Calculated properties

compound & space group & theory & remark & net moment [μB/formula unit] \\
\hline
triclinic (C4H4N2)(C2Cl2) & P-1 & r2SCAN+D4 & - & 0.00 \\
trigonal CoRu2 & P-3m1 & r2SCAN & the magnetic order is undecided & 1.8 \\
orthorhombic CoCu5 & Cmmm & AM05 & another spin order may be lower & 1.24 \\
cubic Mg2AgGe & Fm-3m & r2SCAN & - & 0.00 \\
tetragonal Sr5Si2IF & I4/mcm & r2SCAN & - & 0.00 \\
rhombohedral Bi2MgMnO6 & R3 & r2SCAN+U & - & 0.00 \\
tetragonal Ti3Cu4 & I4/mmm & AM05 & doubtful: the run may have ended in a false, metastable or unconverged electronic or spin state & 0.00 \\
GdBiCr2O6 & Pmc21 & r2SCAN & the magnetic order is undecided & 0.00 \\